DFT results

C5H3I2N [No. 42] | HSE06+D3 | longest I–X distance (X = first-shell neighbor) 2.098 Å